Computed values

We ran GGA-PBE on KNa (Pm-3m) and found that its volume of the conventional unit cell is 107.8 Å³, its number of formula units Z is 1 and its volume per atom is 53.90 Å³. When Ce2Co2SiGeH2 (P4mm) is calculated with GGA-PBEsol, the conventional cell volume (8 atoms) is 111.7 Å³. We ran r²SCAN on In2SnO5 (Pnma) and found that its unit cell volume is 402.6 Å³ and its number of atoms in the cell is 32. We ran GGA-PBEsol on SrRh6Sn3P (P-6m2) and found that its unit cell volume is 187.5 Å³, its number of formula units Z is 1 and its volume per atom is 17.05 Å³.